First-principles data

[r2SCAN+D4] rhombohedral Bi3Sb2Se2 (space group #166): conventional cell volume (hexagonal axes, Z = 3) = 639.0 Å³, volume per atom = 30.43 Å³